Simulation summary

r2SCAN run on rhombohedral Mg₄OTe₃ in R3m finished: unit cell volume (hexagonal axes) = 669.8 Å³, number of formula units Z = 3
SevenNet-0 (machine-learned potential) run on trigonal Mg₄GeSiO₈ in P3m1 finished: unit cell volume = 155.2 Å³, number of atoms in the cell = 14
HSE06 run on tetragonal HfSiO₄ in P4/nbm finished: unit cell volume = 115.0 Å³, number of formula units Z = 2
r2SCAN+rVV10 run on AlSnS2 in P3m1 finished: conventional cell volume = 82.76 Å³, number of atoms in the cell = 4
revPBE0 run on tetragonal SnGeTe₂ in P4/mmm finished: conventional cell volume = 118.5 Å³, number of formula units Z = 1
r2SCAN run on rhombohedral BaRh₂Zn in R3̄m finished: unit cell volume (hexagonal axes, Z = 9) = 688.3 Å³, volume per atom = 19.12 Å³
r2SCAN run on hexagonal Zr₇Rh₃ in P6₃mc finished: cell volume V (20 atoms) = 417.2 Å³, volume per atom = 20.86 Å³
r2SCAN run on orthorhombic Ba₃Pd₂Al₉ in Immm finished: cell volume (28 atoms) = 667.2 Å³
PET-OMAD-S (machine-learned potential) run on InGaAl2P4 in P-42m finished: unit cell volume = 172.1 Å³, number of atoms in the cell = 8, volume per atom = 21.51 Å³
rev-vdW-DF2 run on tetradymite (Bi2Te2S) in R-3m finished: volume of the unit cell (hexagonal axes) = 477.4 Å³, number of formula units Z = 3
LDA run on trigonal ZnWF₆ in P312 finished: cell volume V (8 atoms) = 92.94 Å³
r2SCAN run on tetragonal Mn₂Pd₃ in I4/mmm finished: unit cell volume = 147.6 Å³, number of atoms in the cell = 10, volume per atom = 14.76 Å³
r2SCANh run on monoclinic Ca₂CdTeO₆ in P2₁/c finished: unit cell volume (Z = 2) = 253.6 Å³
MACE-MPA-0+D3(BJ) (machine-learned potential) run on monoclinic Ga₃AsP₂O₁₂ in C2 finished: unit-cell volume (36 atoms) = 481.3 Å³
r2SCAN run on monoclinic Tl₃O(NO₂) in Pm finished: volume of the unit cell (Z = 1) = 153.4 Å³
HSE06+D3 run on TiMn₂ Laves phase finished: unit cell volume = 188.3 Å³, number of formula units Z = 4
r2SCAN run on monoclinic K₂AgF₄ finished: unit cell volume = 242.3 Å³, number of atoms in the cell = 14, volume per atom = 17.31 Å³
HSE06 run on monoclinic Ti₂Nb₄Mo₈AlAg in C2/m finished: volume of the conventional unit cell = 512.6 Å³, number of formula units Z = 2, volume per atom = 16.02 Å³
r2SCAN run on monoclinic Lu₂Mo₂C₃ in C2/m finished: unit-cell volume (14 atoms) = 197.5 Å³
PBE+D3(BJ) run on Ga4TeSe2S in P3m1 finished: unit-cell volume (8 atoms) = 200.7 Å³, volume per atom = 25.09 Å³
r2SCAN run on MgBi2O6 in Cmmm finished: conventional cell volume = 464.9 Å³, number of formula units Z = 4
HSE06+D3 run on Mg2GeS3 in P-3m1 finished: volume of the conventional unit cell = 210.6 Å³, number of formula units Z = 2
HSE06 run on monoclinic MgCu₂Ga in C2/m finished: cell volume V (8 atoms) = 115.4 Å³
PBEsol run on triclinic BiNbO₄ in P1̄ finished: unit cell volume = 323.5 Å³, number of formula units Z = 4